Crystal, Space group, System, Functional, Remark, Mean electron effective mass [electron masses]
AgCrTiS4, #3, -, r2SCAN meta-GGA, -, 3.60
C13H11Br2N2Sb, #8, +2% biaxial strain parallel to (001), r2SCAN meta-GGA, doubtful, 3.80